Simulation summary

We ran r2SCAN with HSE06 band edges on N on O's site in LiGaSi2O6 (C2/c) (site 8f at 0.11 0.42 0.14, in the growth that favours it most) (remark: The perfect crystal gains by a distortion that a defect or a carrier set off in another calculation, so it is probably unstable at 0 K, and these numbers are for the undistorted form) and found that its formation energy in the +1 charge state with the Fermi level at the valence band maximum is 1.49 eV, its formation energy in the 0 charge state with the Fermi level at the valence band maximum is 2.55 eV and its formation energy in the -1 charge state with the Fermi level at the valence band maximum is 5.25 eV. When the (10-10) facet of Bi5TiLa3 (No. 193) (La termination above Bi) is calculated with r2SCAN+rVV10, the surface formation energy is 0.70 J/m2. When NiBaO2 (No. 152) is calculated with r2SCAN, the Debye temperature Θ_D from the average sound velocity is 320.8 K. We ran r2SCAN+rVV10 on Sb2S2Se (No. 166) and found that its atomic volume is 25.3 Å^3/atom.